{"compound": "Li3PrSb2", "space_group": "P-3m1", "system": "CB electrons", "method": "r²SCAN with spin–orbit coupling", "remark": "The undoped crystal's own electrons and holes change the coefficient by 10 μV/K or more up to 10²⁰ per cm³ at 300 K, up to 10²⁰ at 600 K and up to 10²⁰ at 900 K, and the second set's often at heavier doping and lower temperature too. Those values hang on the overlap, and on giving electrons and holes the same relaxation time. r2SCAN can close a real gap. In the DFT code and without spin-orbit coupling, HSE06 gives these bands a gap of 0.07 eV", "maximum power factor divided by relaxation time at 300 K [×10¹⁰ W/(m K² s)]": 8.8, "maximum power factor divided by relaxation time at 600 K [×10¹⁰ W/(m K² s)]": 31, "maximum power factor divided by relaxation time at 900 K [×10¹⁰ W/(m K² s)]": 59}